* orthorhombic Ni3Sc3Zn (Cmcm): r2SCAN bulk modulus 112 GPa
* tetragonal AuCaMg (P4/nmm): r2SCAN bulk modulus 52 GPa
* trigonal InO8ScW2 (P-3m1): PBEsol bulk modulus 39 GPa
* dreyerite (BiO4V): revPBE, Reuss's bound, as under hydrostatic pressure bulk modulus 93 GPa; vs measured: BiO4V (C2/c): bulk modulus = 150 GPa
* hexagonal B4HfMg (P6/mmm): r2SCAN bulk modulus 189 GPa
* rhombohedral Ag5Pt3 (R-3m): EAM (force field) bulk modulus 172 GPa
* orthorhombic BaGa3LaO7 (Cmm2): r2SCAN bulk modulus 105 GPa
* monoclinic InS6Sc3Tl2 (C2/m): PET-MAD-S 1.6 (machine-learned potential) bulk modulus 47 GPa
* monoclinic In2Se5 (C2/m): r2SCAN+rVV10 bulk modulus 23 GPa
* rhombohedral AlBaCuZn (R3m): r2SCAN bulk modulus 49 GPa
* monoclinic Hf5N5O2 (C2/m): r2SCAN bulk modulus 255 GPa
* monoclinic CF5MnO3Sr2 (P21/c): r2SCAN+U bulk modulus 55 GPa
* hexagonal AsHg3ISe4 (P63mc): r2SCAN+rVV10 bulk modulus 28 GPa
* triclinic C12H14N2O3S (P-1): r2SCAN+rVV10 bulk modulus 13 GPa
* hexagonal Ba3MnO9Ti2 (P63mc): r2SCAN+U bulk modulus 132 GPa
* rock salt BrLi: r2SCAN+rVV10 bulk modulus 30 GPa; vs measured: bulk modulus = 23.8 GPa (rocksalt, 293 K)
* monoclinic F12MgSb2 (C2): r2SCAN+rVV10 bulk modulus 28 GPa
* Mn4Co8Ga3Si (R-3m): r2SCAN bulk modulus 205 GPa
* monoclinic Ag2Ba2Mg (C2/m): r2SCAN bulk modulus 24 GPa
* Hf6FeGa2 (P-62m): r2SCAN bulk modulus 119 GPa
* LaFeAl4 (Pmma): r2SCAN bulk modulus 80 GPa
* La3In2Sn (P-3m1): r2SCAN bulk modulus 52 GPa
* olivine-type GeNaO4Tm: r2SCAN bulk modulus 103 GPa
* orthorhombic Co3Fe2Si (Cmmm): r2SCAN bulk modulus 209 GPa